Computed values

Cs2Cd(SeO3)2 (R-3m) by r²SCAN shifted to the HSE06 gap → lowest photon energy with direct absorption coefficient α_dir ≥ 1 μm⁻¹ 5.76 eV, theoretical optical absorption onset relative to E_g 0.44 eV, lowest photon energy with direct absorption coefficient α_dir ≥ 10 μm⁻¹ 5.85 eV, α_dir(589 nm) 0.00 per μm, ideal solar cell efficiency for a 0.5 μm thick absorber with direct absorption only 0.0 %
La2Ni4AuGe3 (No. 115) by r²SCAN → theoretical bandgap 0.00 eV
GaAs/Zn0.875Cd0.125Se on GaAs(110) by HSE06 with spin–orbit coupling → valence-band offset (GaAs minus Zn0.875Cd0.125Se) 0.873 eV, theoretical band gap E_g of GaAs 1.304 eV, theoretical band gap E_g of Zn0.875Cd0.125Se 2.143 eV
CaAl2O4 (P21/c), (001) surface, ending in 2 O over O by r²SCAN → energy of filled surface states above the top of the valence band 1.12 eV, bulk CBM minus lowest unoccupied surface-state energy 0.29 eV, direction-averaged surface stress (tensile positive) -1.2 N/m
CrGeRuO6 (P42nm) by r²SCAN+U → local magnetic moment on Cr 2.27 μB, local magnetic moment on Ru -1.45 μB
ordered Hg0.5Zn0.5O (No. 166), (10-10)-plane biaxial strain: -2.4% by r²SCAN (remark: doubtful: a label or description may not fit the structure that was computed) → electron effective mass m* 0.43 m_e
SrNi2S4 (No. 11) by r²SCAN → VB1–VB2 splitting 0.00 eV
amorphous SiAlOx (Si:Al = 53:47) by r²SCAN+rVV10 (remark: a learned potential made the glass) → density d 2.54 g/cc
BaAuSF (No. 67), point defect O_F, at the allowed chemical potentials that minimize its formation energy by r²SCAN with HSE06 band edges → formation energy (charge 0, Fermi level at VBM) 1.54 eV, formation energy (charge -1, Fermi level at VBM) 1.59 eV
Sc3Sn (No. 194), 119Sn Mössbauer spectrum by r²SCAN → Sn IS vs. CaSnO3 or SnO2 1.56 mm/s, Mössbauer quadrupole splitting of tin 0.01 mm/s, principal component of the electric field gradient at the tin site -0.151 ×10²¹ V/m², asymmetry parameter η of the Sn EFG tensor 0.00
SrEuSi2N4 (I-4) by r²SCAN → 2p-projected electron count per N site in the occupied bands 4.5, DOS-weighted average of E − E_VBM over occupied N 2p states -4.68 eV
AuIn5S8 (F-43m) by HSE06 with spin–orbit coupling → undoped Seebeck coefficient at 600 K -345 μV K⁻¹, undoped Seebeck coefficient at 900 K -227 μV K⁻¹
ZnGa8Al6 (No. 147) by r²SCAN → principal component of the electric field gradient at the zinc site 4.78 ×10²¹ V/m², asymmetry parameter η of the Zn EFG tensor 0.00, Zn quadrupolar coupling magnitude 14.1 MHz, highest Zn NQR frequency 4.23 MHz, principal component of the electric field gradient at the aluminum site -1.00 ×10²¹ V/m², asymmetry parameter η of the Al EFG tensor 0.14
Y4Ga2O9 (No. 14), point defect Cl_O, lattice site 4e (0.19, 0.01, 0.61), growth environment where the defect forms most readily by r²SCAN with HSE06 band edges → formation energy (E_F = E_g/2) -0.04 eV
VHP2O7 (No. 4) by r²SCAN+U → average net Bader charge per V atom 2.07 e, average net Bader charge per H atom 0.67 e, average net Bader charge per P atom 3.89 e, average net Bader charge per O atom -1.50 e
V2O2F3 (No. 2) by r²SCAN+U and HSE06 → wavenumber ν̃ of the most intense IR line 535 cm⁻¹, integrated IR intensity (strongest peak) 1444 km/mol, sum of infrared (IR) band intensities 6509 km/mol, ω_LO,max 861 cm⁻¹
Sr2Rh3Ga (No. 166) by r²SCAN → 4d-projected electron count per Rh site in the occupied bands 8.6, normalized first moment of the occupied Rh 4d projected density of states about E_F -1.84 eV, 4s-projected electron count per Ga site in the occupied bands 1.3, normalized first moment of the occupied Ga 4s projected density of states about E_F -6.76 eV, 4p-projected electron count per Ga site in the occupied bands 2.4, normalized first moment of the occupied Ga 4p projected density of states about E_F -2.59 eV
Hf2ZrTaN4 (No. 10) by r²SCAN (remark: metallic, and in good metals electrons carry most of the heat) → ratio of bulk to shear moduli (K/G) 1.82, longitudinal sound velocity v_L 6.37 km/s, sound velocity v_T (shear mode) 3.59 km/s, Debye velocity 3.99 km/s, Debye temperature T_D 528 K, minimum lattice thermal conductivity 1.5 W m⁻¹ K⁻¹
Nb2NiRuSn2 (No. 122) by r²SCAN → wavenumber ν̃ of the most intense IR line 234 cm⁻¹, integrated IR intensity (strongest peak) 1846 km/mol, sum of infrared (IR) band intensities 3830 km/mol, ω_LO,max 279 cm⁻¹
Sr3Cu4Ga4 (Immm) by r²SCAN → enthalpy of formation -0.31 eV per atom
C11H12N2OS (P-1) by r²SCAN+rVV10 → m_h* (7° from a) 4.6 m_e, effective mass of holes at 7° to the ac-plane normal 16 m_e
PtSn4 (No. 68) by r²SCAN → real part of the dielectric function at 633 nm -7.4, ε_2 at 633 nm 35
GaPSe2S2 (P1), at 600 K by r²SCAN+rVV10 → lattice thermal conductivity along the a axis within a single 100 nm grain 1.6 W m⁻¹ K⁻¹, κ_L along b in a single 100 nm grain 1.6 W m⁻¹ K⁻¹, lattice thermal conductivity κ_L of an individual 100 nm crystallite along the c axis 2.0 W m⁻¹ K⁻¹
(110)-oriented Na2CuCrF7 surface (No. 62), terminated by a half layer of F, with F, F, 2 F, 2 F, Na4Cu2Cr2, 2 F, 2 F, F, F and 2 F beneath by r²SCAN+U → sphere-integrated magnetisation of the outermost chromium atoms 2.33 μB, sphere-integrated magnetisation of the outermost copper atoms 0.75 μB
CaPd6Bi6 (Immm) by r²SCAN → unscreened Drude plasma energy 4.06 eV, lowest bare plasma energy over all polarisations 3.71 eV, lowest volume plasmon energy E_p 13.98 eV, localised surface plasmon Q factor (−ε_1/ε_2) for 633 nm light 0.36, total solar absorptance of an opaque surface 36 %, daylight transmission at 10 nm thickness 22 %
elpasolite Cs2NaLaCl6 (No. 225), electrons by r²SCAN with spin–orbit coupling (remark: The electrons are so heavy that they may hop rather than move in bands, which the calculation assumes) → thermopower S with 1e+18 carriers/cm³ at 300 K -921 μV K⁻¹, thermopower S with 1e+19 carriers/cm³ at 300 K -723 μV K⁻¹, thermopower S with 1e+20 carriers/cm³ at 300 K -526 μV K⁻¹
Sr2Cu6Al3 (No. 167) by r²SCAN → average Bader volume of Sr 18.1 Å³, average Bader volume of Cu 20.7 Å³, average Bader volume of Al 11.1 Å³
C14H9Cl2NO (No. 4) by r²SCAN+rVV10 → principal component of the electric field gradient at the oxygen site -14.4 ×10²¹ V/m², asymmetry parameter η of the O EFG tensor 0.11, O quadrupolar coupling magnitude 8.89 MHz, highest O NQR frequency 2.66 MHz, principal component of the electric field gradient at the nitrogen site -8.63 ×10²¹ V/m², asymmetry parameter η of the N EFG tensor 0.18
C9H8MnO8 (No. 2) by r²SCAN+rVV10 → E_hull 119 meV per atom, crystal binding energy relative to isolated atoms 5.19 eV per atom, ρ_calc 2.11 g/cc
AgCuPS4 (I-4) by PET-OMAD-S (machine-learned potential) → lowest optical phonon frequency at Γ (imaginary shown as negative) 55.24 cm⁻¹
NaMgBO3 (No. 15), electrons by r²SCAN with spin–orbit coupling → maximum PF/τ at 300 K 2.9 ×10¹⁰ W/(m K² s), maximum PF/τ at 600 K 8.2 ×10¹⁰ W/(m K² s), maximum PF/τ at 900 K 15 ×10¹⁰ W/(m K² s)
LaCuO2 (No. 194) by HSE → theoretical lowest direct bandgap 3.94 eV